r2SCAN gives orthorhombic Zr2PdN in Cmcm a Fermi-level DOS projected onto Zr 4d orbitals (per eV per Zr atom) of 1.10, a Fermi-level DOS projected onto Pd 4d orbitals (per eV per Pd atom) of 0.30 and a Fermi-level DOS projected onto N 2p orbitals (per eV per N atom) of 0.14.

r2SCAN gives cubic protactinium in Fm-3m a Fermi-level DOS projected onto Pa 6d orbitals (per eV per Pa atom) of 0.30 and a Fermi-level DOS projected onto Pa 5f orbitals (per eV per Pa atom) of 1.11.

r2SCAN gives Pd2ZrSn in P63/mmc a Fermi-level DOS projected onto Pd 4d orbitals (per eV per Pd atom) of 0.36, a Fermi-level DOS projected onto Zr 4d orbitals (per eV per Zr atom) of 1.29, a Fermi-level DOS projected onto Sn 5s orbitals (per eV per Sn atom) of 0.022 and a Fermi-level DOS projected onto Sn 5p orbitals (per eV per Sn atom) of 0.53.

r2SCAN predicts that orthorhombic HoMnGe in Pnma has a Fermi-level DOS projected onto Ho 5d orbitals (per eV per Ho atom) of 1.11, a Fermi-level DOS projected onto Mn 3d orbitals (per eV per Mn atom) of 0.89, a Fermi-level DOS projected onto Ge 4s orbitals (per eV per Ge atom) of 0.012 and a Fermi-level DOS projected onto Ge 4p orbitals (per eV per Ge atom) of 0.17.

r2SCAN+rVV10 predicts that orthorhombic SrAs2 in Pnma has a Fermi-level DOS projected onto Sr 4d orbitals (per eV per Sr atom) of 0.059, a Fermi-level DOS projected onto As 4s orbitals (per eV per As atom) of 0.017 and a Fermi-level DOS projected onto As 4p orbitals (per eV per As atom) of 0.11.

r2SCAN gives tetragonal Ca2MgGe2 in P4/mbm a Fermi-level DOS projected onto Ca 3d orbitals (per eV per Ca atom) of 0.39, a Fermi-level DOS projected onto Ge 4s orbitals (per eV per Ge atom) of 0.011 and a Fermi-level DOS projected onto Ge 4p orbitals (per eV per Ge atom) of 0.48.

r2SCAN gives orthorhombic La2Rh4Sb3 in Cmce a Fermi-level DOS projected onto La 5d orbitals (per eV per La atom) of 0.51, a Fermi-level DOS projected onto La 4f orbitals (per eV per La atom) of 0.073, a Fermi-level DOS projected onto Rh 4d orbitals (per eV per Rh atom) of 0.68, a Fermi-level DOS projected onto Sb 5s orbitals (per eV per Sb atom) of 0.059 and a Fermi-level DOS projected onto Sb 5p orbitals (per eV per Sb atom) of 0.36.

r2SCAN predicts that orthorhombic Nb2NiSi2 in Immm has a Fermi-level DOS projected onto Nb 4d orbitals (per eV per Nb atom) of 0.43, a Fermi-level DOS projected onto Ni 3d orbitals (per eV per Ni atom) of 0.19 and a Fermi-level DOS projected onto Si 3p orbitals (per eV per Si atom) of 0.048.

r2SCAN gives orthorhombic CaYSi2 in Cmcm a Fermi-level DOS projected onto Ca 3d orbitals (per eV per Ca atom) of 0.22, a Fermi-level DOS projected onto Y 4d orbitals (per eV per Y atom) of 0.33 and a Fermi-level DOS projected onto Si 3p orbitals (per eV per Si atom) of 0.086.

r2SCAN predicts that orthorhombic Ba2Fe4AsP3 in Amm2 has a Fermi-level DOS projected onto Ba 5d orbitals (per eV per Ba atom) of 0.11, a Fermi-level DOS projected onto Fe 3d orbitals (per eV per Fe atom) of 0.15, a Fermi-level DOS projected onto As 4s orbitals (per eV per As atom) of 0.006, a Fermi-level DOS projected onto As 4p orbitals (per eV per As atom) of 0.048 and a Fermi-level DOS projected onto P 3p orbitals (per eV per P atom) of 0.046.

r2SCAN gives tetragonal La2MgAu4Ga3 in P-4m2 a Fermi-level DOS projected onto La 5d orbitals (per eV per La atom) of 1.09, a Fermi-level DOS projected onto La 4f orbitals (per eV per La atom) of 0.11, a Fermi-level DOS projected onto Au 5d orbitals (per eV per Au atom) of 0.11, a Fermi-level DOS projected onto Ga 4s orbitals (per eV per Ga atom) of 0.044 and a Fermi-level DOS projected onto Ga 4p orbitals (per eV per Ga atom) of 0.59.

r2SCAN gives ScNb2Mn9 in C2/m a Fermi-level DOS projected onto Sc 3d orbitals (per eV per Sc atom) of 0.64, a Fermi-level DOS projected onto Nb 4d orbitals (per eV per Nb atom) of 0.79 and a Fermi-level DOS projected onto Mn 3d orbitals (per eV per Mn atom) of 0.46.

r2SCAN predicts that rhombohedral Ca5Rh12Ga7 in R-3m has a Fermi-level DOS projected onto Ca 3d orbitals (per eV per Ca atom) of 0.20, a Fermi-level DOS projected onto Rh 4d orbitals (per eV per Rh atom) of 0.69, a Fermi-level DOS projected onto Ga 4s orbitals (per eV per Ga atom) of 0.064 and a Fermi-level DOS projected onto Ga 4p orbitals (per eV per Ga atom) of 0.34.

r2SCAN gives tetragonal Nb2CoPt9 in P4/mmm a Fermi-level DOS projected onto Nb 4d orbitals (per eV per Nb atom) of 0.29, a Fermi-level DOS projected onto Co 3d orbitals (per eV per Co atom) of 0.74 and a Fermi-level DOS projected onto Pt 5d orbitals (per eV per Pt atom) of 0.28.

r2SCAN predicts that triclinic YbTe3O8 in P-1 has a Fermi-level DOS projected onto Yb 5d orbitals (per eV per Yb atom) of 0.024, a Fermi-level DOS projected onto Yb 4f orbitals (per eV per Yb atom) of 4.59, a Fermi-level DOS projected onto Te 5s orbitals (per eV per Te atom) of 0.072, a Fermi-level DOS projected onto Te 5p orbitals (per eV per Te atom) of 0.025 and a Fermi-level DOS projected onto O 2p orbitals (per eV per O atom) of 0.063.

r2SCAN gives rhombohedral LaY2Al9 in R-3m a Fermi-level DOS projected onto La 5d orbitals (per eV per La atom) of 0.55, a Fermi-level DOS projected onto La 4f orbitals (per eV per La atom) of 0.16, a Fermi-level DOS projected onto Y 4d orbitals (per eV per Y atom) of 0.72 and a Fermi-level DOS projected onto Al 3p orbitals (per eV per Al atom) of 0.24.

r2SCAN predicts that monoclinic Ce2RhIr in P21/m has a Fermi-level DOS projected onto Ce 5d orbitals (per eV per Ce atom) of 0.55, a Fermi-level DOS projected onto Ce 4f orbitals (per eV per Ce atom) of 1.55, a Fermi-level DOS projected onto Rh 4d orbitals (per eV per Rh atom) of 0.10 and a Fermi-level DOS projected onto Ir 5d orbitals (per eV per Ir atom) of 0.097.

r2SCAN gives tetragonal EuRu4B4 in I41/acd a Fermi-level DOS projected onto Eu 5d orbitals (per eV per Eu atom) of 0.40, a Fermi-level DOS projected onto Eu 4f orbitals (per eV per Eu atom) of 1.87, a Fermi-level DOS projected onto Ru 4d orbitals (per eV per Ru atom) of 1.13 and a Fermi-level DOS projected onto B 2p orbitals (per eV per B atom) of 0.19.

r2SCAN gives Nb5Si4 in P63/mcm a Fermi-level DOS projected onto Nb 4d orbitals (per eV per Nb atom) of 0.67 and a Fermi-level DOS projected onto Si 3p orbitals (per eV per Si atom) of 0.11.

r2SCAN gives Ba3Au3Ga2 in Cmcm a Fermi-level DOS projected onto Ba 5d orbitals (per eV per Ba atom) of 0.74, a Fermi-level DOS projected onto Au 5d orbitals (per eV per Au atom) of 0.080, a Fermi-level DOS projected onto Ga 4s orbitals (per eV per Ga atom) of 0.050 and a Fermi-level DOS projected onto Ga 4p orbitals (per eV per Ga atom) of 0.74.

r2SCAN+rVV10 predicts that tetragonal Sn3Te in P4/mmm has a Fermi-level DOS projected onto Sn 5s orbitals (per eV per Sn atom) of 0.064, a Fermi-level DOS projected onto Sn 5p orbitals (per eV per Sn atom) of 0.37, a Fermi-level DOS projected onto Te 5s orbitals (per eV per Te atom) of 0.019 and a Fermi-level DOS projected onto Te 5p orbitals (per eV per Te atom) of 0.15.

r2SCAN gives SrCaAu2 in Amm2 a Fermi-level DOS projected onto Sr 4d orbitals (per eV per Sr atom) of 0.77, a Fermi-level DOS projected onto Ca 3d orbitals (per eV per Ca atom) of 0.56 and a Fermi-level DOS projected onto Au 5d orbitals (per eV per Au atom) of 0.046.

r2SCAN+rVV10 predicts that Y6BiP2Te3 in C2/m has a Fermi-level DOS projected onto Y 4d orbitals (per eV per Y atom) of 0.48, a Fermi-level DOS projected onto Bi 6s orbitals (per eV per Bi atom) of 0.004, a Fermi-level DOS projected onto Bi 6p orbitals (per eV per Bi atom) of 0.085, a Fermi-level DOS projected onto P 3p orbitals (per eV per P atom) of 0.035, a Fermi-level DOS projected onto Te 5s orbitals (per eV per Te atom) of 0.002 and a Fermi-level DOS projected onto Te 5p orbitals (per eV per Te atom) of 0.059.

r2SCAN predicts that ScNiPdZn in F-43m has a Fermi-level DOS projected onto Sc 3d orbitals (per eV per Sc atom) of 0.68, a Fermi-level DOS projected onto Ni 3d orbitals (per eV per Ni atom) of 0.66, a Fermi-level DOS projected onto Pd 4d orbitals (per eV per Pd atom) of 0.22 and a Fermi-level DOS projected onto Zn 3d orbitals (per eV per Zn atom) of 0.009.